formula; symmetry; functional; result
RbNp2S6; Immm; r2SCAN+rVV10; "cell volume V 456.1 Å³; number of atoms in the cell 18; volume per atom 25.34 Å³"
monoclinic YAgS2; P2/m, No. 10; DFT (PBEsol); unit cell volume (Z = 2) 178.4 Å³
monoclinic InTe2Se; P21/m, No. 11; r2SCAN+rVV10; "cell volume V 237.8 Å³; number of atoms in the cell 8"
PdPt2Sn4; Cm; DFT (PBEsol); unit cell volume (Z = 2) 285.2 Å³
hexagonal MoSe2; P-6m2, No. 187; r2SCAN+D3(BJ); "unit cell volume (Z = 1) 66.91 Å³; volume per atom 22.30 Å³"
NbVRu3Si2; R3m; SevenNet-0 (machine-learned potential); volume of the unit cell (hexagonal axes, 21 atoms) 315.3 Å³
LaAl2B; P6222; PET-OMAD-S (machine-learned potential); volume of the unit cell (Z = 3) 218.1 Å³
tetragonal BeCoO2; I-42d, No. 122; r2SCAN+U; "unit cell volume (16 atoms) 144.0 Å³; volume per atom 9.000 Å³"
HgO; P3221; HSE06+D3; "volume of the conventional unit cell 103.6 Å³; number of formula units Z 3; volume per atom 17.26 Å³"
trigonal Ta2Mo2S7Se; P3m1, No. 156; PBE+D3(BJ); "cell volume V 220.2 Å³; number of atoms in the cell 12"
K4SnPbSe2Te2; Pm; DFT (PBEsol); "unit-cell volume 392.0 Å³; number of formula units Z 1; volume per atom 39.20 Å³"
tetragonal TaPt4; I4/m, No. 87; PET-OMAD-S (machine-learned potential); "unit cell volume 153.2 Å³; number of atoms in the cell 10"
tetragonal MgCrO4; I41/amd, No. 141; DFT (PBEsol); "cell volume V 268.5 Å³; number of atoms in the cell 24"
trigonal K3Cu2RhCl9; P-3m1, No. 164; r2SCAN meta-GGA; volume of the unit cell (Z = 1) 340.2 Å³
trigonal In5GaP3Sb3; P3m1, No. 156; DFT (PBEsol); cell volume V (12 atoms) 347.0 Å³
trigonal Cs3Pb2MgF9; P-3m1, No. 164; r2SCAN meta-GGA; cell volume (Z = 1) 288.2 Å³